Calculations on RbPbScBr6 (space group P-31c) with r²SCAN with spin–orbit coupling yield an electronic band gap at the r2SCAN+SOC level of 3.21 eV.

Calculations on Ba3NaSbO6 (space group R-3c) with r²SCAN with spin–orbit coupling yield an electronic band gap at the r2SCAN+SOC level of 3.71 eV.

With r²SCAN with spin–orbit coupling, we obtain for CdBa2Br6 (space group P21/c) an electronic band gap at the r2SCAN+SOC level of 3.99 eV.

Calculations on C16H18CdN12O2S2 (space group P-1) with r²SCAN with spin–orbit coupling yield an electronic band gap at the r2SCAN+SOC level of 3.17 eV.